{"formula": "Ba2InNbO6", "sg": "Fm-3m", "xc": "DFT-r2SCAN", "Raman shift Δν̃ of the most intense peak [1/cm]": 108, "area percentage of the strongest Raman peak": 48, "scattering efficiency of the strongest Raman line [×10⁻⁹ per cm per sr]": 84, "sum of the scattering efficiencies of all Raman lines [×10⁻⁹ per cm per sr]": 180, "average high-frequency dielectric constant ε∞": 4.53}